Simulation summary

## TeF4 (tellurium(IV) fluoride) [P212121]
r2SCAN+rVV10 results
electric field gradient Vzz at Te: -45.4 ×10²¹ V/m²
EFG asymmetry parameter η at the Te site: 0.12

## K2CN2 [C2/m]
r²SCAN results
electric field gradient Vzz at K: 1.38 ×10²¹ V/m²
EFG asymmetry parameter η at the K site: 0.45
K NQCC (absolute value): 2.01 MHz
highest zero-field quadrupole resonance frequency of the K nuclei: 1.04 MHz
electric field gradient Vzz at C: -3.87 ×10²¹ V/m²
EFG asymmetry parameter η at the C site: 0.02

## Ni1 P2 Zr6 [P-62m]
r²SCAN results
electric field gradient Vzz at Ni: 7.01 ×10²¹ V/m²
EFG asymmetry parameter η at the Ni site: 0.00
Ni NQCC (absolute value): 27.4 MHz
highest zero-field quadrupole resonance frequency of the Ni nuclei: 13.7 MHz
electric field gradient Vzz at P: -0.08 ×10²¹ V/m²
EFG asymmetry parameter η at the P site: 0.00

## Ru1 Y3 Zn2 [P4/mmm]
r²SCAN results
electric field gradient Vzz at Ru: 3.00 ×10²¹ V/m²
EFG asymmetry parameter η at the Ru site: 0.00
Ru NQCC (absolute value): 33.4 MHz
highest zero-field quadrupole resonance frequency of the Ru nuclei: 10.0 MHz
electric field gradient Vzz at Zn: 0.00 ×10²¹ V/m²

## In1 S8 Ta5 [C2/m]
r²SCAN results
electric field gradient Vzz at In: 5.82 ×10²¹ V/m²
EFG asymmetry parameter η at the In site: 0.08
In NQCC (absolute value): 109 MHz
highest zero-field quadrupole resonance frequency of the In nuclei: 18.1 MHz

## Dy3 S7 Sc2 [C2/m]
r²SCAN results
electric field gradient Vzz at Sc: -0.49 ×10²¹ V/m²
EFG asymmetry parameter η at the Sc site: 0.02
Sc NQCC (absolute value): 2.63 MHz
highest zero-field quadrupole resonance frequency of the Sc nuclei: 0.563 MHz

## SrMg6Zn3 [P21/m]
r²SCAN results
electric field gradient Vzz at Sr: 3.17 ×10²¹ V/m²
EFG asymmetry parameter η at the Sr site: 0.93
Sr NQCC (absolute value): 23.4 MHz
highest zero-field quadrupole resonance frequency of the Sr nuclei: 3.61 MHz

## Ca1 In2 Y2 [P4/mbm]
r²SCAN results
electric field gradient Vzz at Y: 5.14 ×10²¹ V/m²
EFG asymmetry parameter η at the Y site: 0.28

## Ac1 B1 Ga2 O6 [C2/c]
r²SCAN results
electric field gradient Vzz at Ga: 8.69 ×10²¹ V/m²
EFG asymmetry parameter η at the Ga site: 0.33
Ga NQCC (absolute value): 35.9 MHz
highest zero-field quadrupole resonance frequency of the Ga nuclei: 18.3 MHz
electric field gradient Vzz at Ac: 47.7 ×10²¹ V/m²
EFG asymmetry parameter η at the Ac site: 0.98

## Co1 Mg1 Zn2 [I4/mmm]
r²SCAN results
electric field gradient Vzz at Mg: 1.46 ×10²¹ V/m²
EFG asymmetry parameter η at the Mg site: 0.00
Mg NQCC (absolute value): 7.03 MHz
highest zero-field quadrupole resonance frequency of the Mg nuclei: 2.11 MHz
electric field gradient Vzz at Co: -4.65 ×10²¹ V/m²
EFG asymmetry parameter η at the Co site: 0.00

## C8H6S2 [P21/c]
r2SCAN+rVV10 results
electric field gradient Vzz at S: 16.5 ×10²¹ V/m²
EFG asymmetry parameter η at the S site: 0.53
S NQCC (absolute value): 27.6 MHz
highest zero-field quadrupole resonance frequency of the S nuclei: 14.4 MHz

## CaUF6 [Fm-3m]
r2SCAN+U results
electric field gradient Vzz at Ca: -0.128 ×10²¹ V/m²
EFG asymmetry parameter η at the Ca site: 0.00
Ca NQCC (absolute value): 0.126 MHz
highest zero-field quadrupole resonance frequency of the Ca nuclei: 0.027 MHz
electric field gradient Vzz at F: 3.65 ×10²¹ V/m²
EFG asymmetry parameter η at the F site: 0.12